Within r²SCAN shifted to the HSE06 gap, CaZn2(OH)6·2H2O (P21/c) is found to have a direct absorption onset at α = 1 μm⁻¹ of 5.50 eV, a calculated absorption threshold measured from the band-gap energy of 0.04 eV, a direct absorption onset at α = 10 μm⁻¹ of 6.55 eV, an α at 589 nm (direct transitions only) of 0.00 per μm and an ideal solar cell efficiency η (thickness L = 0.5 μm, direct absorption) of 0.0 %. Within r²SCAN shifted to the HSE06 gap, SrPb2PuO6 (C2/m) is found to have a direct absorption onset at α = 1 μm⁻¹ of 2.81 eV, a calculated absorption threshold measured from the band-gap energy of 0.16 eV, a direct absorption onset at α = 10 μm⁻¹ of 3.70 eV, an α at 589 nm (direct transitions only) of 0.00 per μm and an ideal solar cell efficiency η (thickness L = 0.5 μm, direct absorption) of 4.9 %. Within r²SCAN+U shifted to the HSE06 gap, Ag$_{2}$Ni$_{3}$HP$_{3}$O$_{12}$ (Ima2) is found to have a direct absorption onset at α = 1 μm⁻¹ of 5.05 eV, a calculated absorption threshold measured from the band-gap energy of 1.37 eV, a direct absorption onset at α = 10 μm⁻¹ of 5.77 eV, an α at 589 nm (direct transitions only) of 0.00 per μm and an ideal solar cell efficiency η (thickness L = 0.5 μm, direct absorption) of 0.0 %. Within r²SCAN shifted to the HSE06 gap, Li$_{8}$N$_{2}$Po (I4$_{1}$md) is found to have a direct absorption onset at α = 1 μm⁻¹ of 2.79 eV, a calculated absorption threshold measured from the band-gap energy of 0.04 eV, a direct absorption onset at α = 10 μm⁻¹ of 3.47 eV, an α at 589 nm (direct transitions only) of 0.00 per μm and an ideal solar cell efficiency η (thickness L = 0.5 μm, direct absorption) of 7.0 %. Within r²SCAN shifted to the HSE06 gap, SnRh$_{2}$Na$_{2}$O$_{6}$ (C2/m) is found to have a direct absorption onset at α = 1 μm⁻¹ of 3.85 eV, a calculated absorption threshold measured from the band-gap energy of 0.16 eV, a direct absorption onset at α = 10 μm⁻¹ of 4.38 eV, an α at 589 nm (direct transitions only) of 0.00 per μm and an ideal solar cell efficiency η (thickness L = 0.5 μm, direct absorption) of 0.2 %. Within r²SCAN shifted to the HSE06 gap, Nb$_{2}$AcCsO$_{7}$ (P4/mmm) is found to have a direct absorption onset at α = 1 μm⁻¹ of 4.34 eV, a calculated absorption threshold measured from the band-gap energy of 1.22 eV, a direct absorption onset at α = 10 μm⁻¹ of 5.09 eV, an α at 589 nm (direct transitions only) of 0.00 per μm and an ideal solar cell efficiency η (thickness L = 0.5 μm, direct absorption) of 0.4 %. K2CdO2 (Pbcn) was studied in r²SCAN shifted to the HSE06 gap, where its direct absorption onset at α = 1 μm⁻¹ equals 2.84 eV, its calculated absorption threshold measured from the band-gap energy equals 0.11 eV, its direct absorption onset at α = 10 μm⁻¹ equals 3.54 eV, its α at 589 nm (direct transitions only) equals 0.00 per μm and its ideal solar cell efficiency η (thickness L = 0.5 μm, direct absorption) equals 6.4 %. HfNiZnO$_{4}$ (Imma) was studied in r²SCAN+U shifted to the HSE06 gap, where its direct absorption onset at α = 1 μm⁻¹ equals 4.98 eV, its calculated absorption threshold measured from the band-gap energy equals 0.82 eV, its direct absorption onset at α = 10 μm⁻¹ equals 5.30 eV, its α at 589 nm (direct transitions only) equals 0.00 per μm and its ideal solar cell efficiency η (thickness L = 0.5 μm, direct absorption) equals 0.0 %. Within r²SCAN+rVV10 shifted to the HSE06 gap, Tl$_{5}$RbCl$_{6}$ (C2/m) is found to have a direct absorption onset at α = 1 μm⁻¹ of 3.61 eV, a calculated absorption threshold measured from the band-gap energy of 0.03 eV, a direct absorption onset at α = 10 μm⁻¹ of 4.24 eV, an α at 589 nm (direct transitions only) of 0.00 per μm and an ideal solar cell efficiency η (thickness L = 0.5 μm, direct absorption) of 0.8 %. CsKPbCl6 (P312) was studied in r²SCAN+rVV10 shifted to the HSE06 gap, where its direct absorption onset at α = 1 μm⁻¹ equals 3.21 eV, its calculated absorption threshold measured from the band-gap energy equals 0.17 eV, its direct absorption onset at α = 10 μm⁻¹ equals 3.47 eV, its α at 589 nm (direct transitions only) equals 0.00 per μm and its ideal solar cell efficiency η (thickness L = 0.5 μm, direct absorption) equals 2.7 %. SnPbLi$_{2}$Br$_{6}$ (R3) was studied in r²SCAN+rVV10 shifted to the HSE06 gap, where its direct absorption onset at α = 1 μm⁻¹ equals 3.96 eV, its calculated absorption threshold measured from the band-gap energy equals 0.10 eV, its direct absorption onset at α = 10 μm⁻¹ equals 3.98 eV, its α at 589 nm (direct transitions only) equals 0.00 per μm and its ideal solar cell efficiency η (thickness L = 0.5 μm, direct absorption) equals 0.0 %. CaPdO3 (P6322) was studied in r²SCAN shifted to the HSE06 gap, where its direct absorption onset at α = 1 μm⁻¹ equals 3.59 eV, its calculated absorption threshold measured from the band-gap energy equals 0.15 eV, its direct absorption onset at α = 10 μm⁻¹ equals 4.03 eV, its α at 589 nm (direct transitions only) equals 0.00 per μm and its ideal solar cell efficiency η (thickness L = 0.5 μm, direct absorption) equals 0.9 %. tribasic lead sulfate (Pb$_{4}$O$_{8}$SH$_{2}$) was studied in r²SCAN+rVV10 shifted to the HSE06 gap, where its direct absorption onset at α = 1 μm⁻¹ equals 4.31 eV, its calculated absorption threshold measured from the band-gap energy equals 0.61 eV, its direct absorption onset at α = 10 μm⁻¹ equals 4.69 eV, its α at 589 nm (direct transitions only) equals 0.00 per μm and its ideal solar cell efficiency η (thickness L = 0.5 μm, direct absorption) equals 0.0 %. InZn$_{2}$LiS$_{4}$ (I$\bar{4}$2m) was studied in r²SCAN shifted to the HSE06 gap, where its direct absorption onset at α = 1 μm⁻¹ equals 3.25 eV, its calculated absorption threshold measured from the band-gap energy equals 0.02 eV, its direct absorption onset at α = 10 μm⁻¹ equals 4.06 eV, its α at 589 nm (direct transitions only) equals 0.00 per μm and its ideal solar cell efficiency η (thickness L = 0.5 μm, direct absorption) equals 2.5 %. Pa$_{2}$AgLiO$_{6}$ (R3) was studied in r²SCAN shifted to the HSE06 gap, where its direct absorption onset at α = 1 μm⁻¹ equals 4.54 eV, its calculated absorption threshold measured from the band-gap energy equals 0.33 eV, its direct absorption onset at α = 10 μm⁻¹ equals 4.95 eV, its α at 589 nm (direct transitions only) equals 0.00 per μm and its ideal solar cell efficiency η (thickness L = 0.5 μm, direct absorption) equals 0.0 %. Within r²SCAN+rVV10 shifted to the HSE06 gap, C4H10BaN8O6 (P-1) is found to have a direct absorption onset at α = 1 μm⁻¹ of 3.14 eV, a calculated absorption threshold measured from the band-gap energy of 0.00 eV, a direct absorption onset at α = 10 μm⁻¹ of 3.19 eV, an α at 589 nm (direct transitions only) of 0.00 per μm and an ideal solar cell efficiency η (thickness L = 0.5 μm, direct absorption) of 2.6 %.